Calculated properties

Calculations on Cu3ReSi8P12 (P1, no. 1) with r²SCAN yield a magnetic moment of 0.00 μB per atom. With r²SCAN+rVV10, we obtain for BiSbTe (Pnma) an electric field gradient Vzz at Bi of -60.4 ×10²¹ V/m², an EFG asymmetry parameter η at the Bi site of 0.01, a Bi NQCC (absolute value) of 616 MHz, a max. NQR freq. (Bi) of 103 MHz, an electric field gradient Vzz at Sb of -12.5 ×10²¹ V/m² and an EFG asymmetry parameter η at the Sb site of 0.10. Calculations on C4H7NO4 (P21) with r²SCAN+rVV10 yield a mean Bader basin volume V_Bader of C of 6.1 Å3, a mean Bader basin volume V_Bader of H of 3.5 Å3, a mean Bader basin volume V_Bader of O of 16.4 Å3 and a mean Bader basin volume V_Bader of N of 12.0 Å3. With DFT-LDA, we obtain for Cd substituting for In in HInO2 (P213) (1 in 8) (remark: doubtful: it includes the strain energy of another functional's geometry) a substitutional energy of 3.22 eV. Calculations on Al3Fe4Si (P4/mmm, no. 123) with PET-OMat-S (machine-learned potential) yield a B0 of 179 GPa. As measured, V2O3 (monoclinic, C2/c) has an optical gap of 0.66 eV (low-temperature insulating phase). With HSE, we obtain for V2O3 (P1, no. 1) a computed lowest direct bandgap of 2.94 eV. With r²SCAN, we obtain for Al4Gd2Sr6O15 (C2, no. 5) a NN Al–O separation of 1.73 Å, a NN Gd–O separation of 2.24 Å and a NN Sr–O separation of 2.36 Å. Calculations on PuNiNaSe3 (Cmcm, no. 63) with r²SCAN yield a Ni-site μ_spin magnitude (incl. SOC) of 1.07 μ_B and a Pu-site μ_spin magnitude (incl. SOC) of 4.26 μ_B. With r²SCAN+rVV10, we obtain for Fd-3m LaMg2(110) on Pm-3m NiAl(110) a work of separation per unit area of 2.26 J m⁻², a minimum interfacial distance of 2.50 Å and a contact potential difference (CPD) of -1.72 eV. With HSE, we obtain for half-Heusler RhThSb a computed bandgap energy of 1.19 eV. Calculations on amorphous Si0.77Y0.23O0.81N0.72 with r²SCAN+rVV10 (remark: a learned potential made the glass) yield a volumetric mass density of 3.42 g/cm³. With r²SCAN+rVV10 with HSE06 band edges, we obtain for a tetragonal AgAlS2 (101)/cubic InP (110) stack a valence band offset ΔEv (positive if lower in the substrate) of -0.573 eV and a conduction band offset ΔEc (positive if lower in the substrate) of 1.24 eV. With r²SCAN, we obtain for IrCuS2 (P21/m, no. 11) a cohesive energy including spin-orbit coupling of 4.42 eV atom⁻¹. With r²SCAN, we obtain for the (20-1) face of Pt3NiB2 (C2/m, no. 12) (outermost layer Pt, subsurface PtB) an E_vac − EF of 5.16 eV. With r²SCAN, we obtain for Co5FeMn6 (Immm, no. 71) a per-atom electron population of the occupied Mn(3d) states of 5.7, a centre of gravity of the occupied Mn 3d states with respect to the Fermi energy of -2.26 eV, a per-atom electron population of the occupied Fe(3d) states of 6.6, a centre of gravity of the occupied Fe 3d states with respect to the Fermi energy of -3.36 eV, a per-atom electron population of the occupied Co(3d) states of 7.9 and a centre of gravity of the occupied Co 3d states with respect to the Fermi energy of -1.88 eV. With SevenNet-l3i5 (machine-learned potential), we obtain for La2Se2HF (P-6m2, no. 187) a single-crystal elastic constant C44 of 36.87 GPa, a Poisson's ratio (Voigt–Reuss–Hill average) of 0.276, a polycrystalline longitudinal sound velocity of 4.539 km s⁻¹, a vt (polycrystal) of 2.526 km s⁻¹ and a Debye temperature from elastic constants of 305.3 K.